Computed values

Calculations on ordered TiSe₁.₅S₀.₅ [Pm, No. 6] with r2SCAN+rVV10 yield a C44 of 13.5 GPa, a C55 of 12.8 GPa, a C66 of 46.9 GPa, a C15 of 3.9 GPa, a C25 of -4.0 GPa and a C35 of 0.2 GPa. Calculations on C₁₁H₁₀BrN₃O [P1̄, No. 2] with r2SCAN+rVV10 yield a C44 of 8.8 GPa, a C55 of 11.7 GPa, a C66 of 10.7 GPa, a C14 of -3.7 GPa, a C15 of 8.8 GPa and a C16 of -4.2 GPa. Calculations on Ba₈Ni₂Au [C2/m, No. 12] with DFT-r2SCAN yield a C11 of 23.0 GPa, a C12 of 11.7 GPa, a C13 of 7.8 GPa, a C22 of 24.8 GPa, a C23 of 12.3 GPa and a C33 of 17.8 GPa. Calculations on MgTaNbO6 [P21212] with DFT-r2SCAN yield a C44 of 75.6 GPa, a C55 of 85.9 GPa and a C66 of 100 GPa. With DFT-r2SCAN, we obtain for LaTa4O12 [Im-3m] a C11 of 475 GPa, a C12 of 85.6 GPa and a C44 of 81.9 GPa. With DFT-r2SCAN, we obtain for Sc₄Co₂CuZn [R3̄m, No. 166] a C11 of 162 GPa, a C12 of 58.5 GPa, a C13 of 50.2 GPa, a C33 of 171 GPa, a C44 of 44.6 GPa and a C14 of -11.1 GPa. With r2SCAN+rVV10, we obtain for C₈H₁₂O₈Si [P4̄2₁c, No. 114] a C11 of 16.0 GPa, a C12 of 12.4 GPa, a C13 of 5.7 GPa, a C33 of 34.6 GPa, a C44 of 5.2 GPa and a C66 of 11.0 GPa. Calculations on BeGeAsP [Cc, No. 9] with DFT-r2SCAN yield a C46 of -0.7 GPa. Calculations on huntite-type YGa3(BO3)4 [R32] with DFT-r2SCAN yield a C11 of 369 GPa, a C12 of 213 GPa, a C13 of 109 GPa, a C33 of 248 GPa, a C44 of 56.9 GPa and a C14 of 20.5 GPa. With DFT-r2SCAN, we obtain for A15 V₃Ga a C11 of 232 GPa, a C12 of 88.1 GPa and a C44 of 64.2 GPa. Calculations on AuAsTe [Pca2₁, No. 29] with r2SCAN+rVV10 yield a C44 of 39.4 GPa, a C55 of 11.9 GPa and a C66 of 6.1 GPa. With DFT-r2SCAN, we obtain for BaLa(BO₃)₂ [C2/c, No. 15] a C44 of 8.6 GPa, a C55 of 22.0 GPa, a C66 of 35.6 GPa, a C15 of -5.0 GPa, a C25 of -3.4 GPa and a C35 of 7.6 GPa. With DFT-r2SCAN, we obtain for Ta₄W₃Ru [Pmmm, No. 47] a C11 of 448 GPa, a C12 of 176 GPa, a C13 of 171 GPa, a C22 of 409 GPa, a C23 of 205 GPa and a C33 of 419 GPa. With r2SCAN+rVV10, we obtain for LaPd4Bi4 [I4/m] a C16 of 9.7 GPa. With DFT-r2SCAN, we obtain for MgAg₃Au₄ [I4/mmm, No. 139] a C11 of 146 GPa, a C12 of 101 GPa, a C13 of 110 GPa, a C33 of 150 GPa, a C44 of 45.8 GPa and a C66 of 29.8 GPa. Calculations on Sc₃InO [Pmmm, No. 47] with DFT-r2SCAN yield a C44 of 75.9 GPa, a C55 of 13.6 GPa and a C66 of 75.4 GPa. With DFT-r2SCAN, we obtain for CaFeRuP₂ [I4̄m2, No. 119] a C11 of 289 GPa, a C12 of 98.9 GPa, a C13 of 47.6 GPa, a C33 of 85.3 GPa, a C44 of 74.6 GPa and a C66 of 133 GPa. With r2SCAN+U and HSE06, we obtain for LaMgFeSnO₆ [Pc, No. 7] a C46 of 1.7 GPa. With DFT-r2SCAN, we obtain for Mg₃InSn₂ [Cmmm, No. 65] a C44 of 10.9 GPa, a C55 of 11.6 GPa and a C66 of 17.3 GPa. Calculations on Pd₈InTe₂ [C2/m, No. 12] with DFT-r2SCAN yield a C44 of 47.9 GPa, a C55 of 21.0 GPa, a C66 of 40.1 GPa, a C15 of -2.9 GPa, a C25 of 2.4 GPa and a C35 of 15.3 GPa. With DFT-r2SCAN, we obtain for Ca2PtZn2 [C2/m] a C11 of 69.5 GPa, a C12 of 39.2 GPa, a C13 of 25.5 GPa, a C22 of 75.3 GPa, a C23 of 47.2 GPa and a C33 of 77.7 GPa. Calculations on LaScNi2Sn2 [P-3m1] with DFT-r2SCAN yield a C11 of 181 GPa, a C12 of 81.9 GPa, a C13 of 47.9 GPa, a C33 of 135 GPa, a C44 of 47.7 GPa and a C14 of 11.6 GPa. Calculations on AuNbF10 [P-1] with r2SCAN+rVV10 yield a C44 of 5.7 GPa, a C55 of 5.3 GPa, a C66 of 10.2 GPa, a C14 of 2.1 GPa, a C15 of 0.3 GPa and a C16 of 0.2 GPa. With r2SCAN+U, we obtain for MnHfF₆ [R3̄, No. 148] a C15 of -1.7 GPa. Calculations on YMgNi [C2/m, No. 12] with DFT-r2SCAN yield a C44 of 45.0 GPa, a C55 of 35.1 GPa, a C66 of 35.4 GPa, a C15 of -0.8 GPa, a C25 of -2.4 GPa and a C35 of 2.4 GPa. Calculations on ordered Ta₀.₃Nb₀.₇ [C2/m, No. 12] with DFT-r2SCAN yield a C11 of 229 GPa, a C12 of 158 GPa, a C13 of 165 GPa, a C22 of 237 GPa, a C23 of 157 GPa and a C33 of 229 GPa. With DFT-r2SCAN, we obtain for Sc₃GaN [Cmcm, No. 63] a C11 of 208 GPa, a C12 of 60.0 GPa, a C13 of 61.5 GPa, a C22 of 178 GPa, a C23 of 63.1 GPa and a C33 of 218 GPa. Calculations on Mg₈Rh [I4/mmm, No. 139] with DFT-r2SCAN yield a C11 of 58.3 GPa, a C12 of 35.7 GPa, a C13 of 46.1 GPa, a C33 of 60.9 GPa, a C44 of 58.3 GPa and a C66 of 52.0 GPa. With r2SCAN+rVV10, we obtain for C5H8NO8PSr2 [P-1] a C24 of 13.9 GPa, a C25 of 1.9 GPa, a C26 of 11.7 GPa, a C34 of 15.3 GPa, a C35 of -1.4 GPa and a C36 of 0.9 GPa. With DFT-r2SCAN, we obtain for ordered GeTa₀.₅Nb₀.₅S₂ [P6̄m2, No. 187] a C11 of 164 GPa, a C12 of 48.7 GPa, a C13 of 19.1 GPa, a C33 of 192 GPa and a C44 of 17.6 GPa. Calculations on ordered CdSn₀.₅Si₀.₅P₂ [I4̄, No. 82] with DFT-r2SCAN yield a C16 of 0.8 GPa. With DFT-r2SCAN, we obtain for Sc₆CP₂Se₃ [C2/m, No. 12] a C11 of 188 GPa, a C12 of 40.2 GPa, a C13 of 50.7 GPa, a C22 of 196 GPa, a C23 of 69.2 GPa and a C33 of 182 GPa.